Computed values

1. orthorhombic Cs2RbTiBr6 in Pmmn, orthorhombic: r²SCAN+U+rVV10 electron DOS effective mass 2.6 m₀, effective density of states for electrons at T = 300 K 1e+20 cm^-3, energy separation to the next conduction band of the same spin 0.00 eV, ΔE from CBM to opposite-spin CBM 0.66 eV, effective mass (holes) 6.2 m₀, hole density-of-states effective mass 3.0 m₀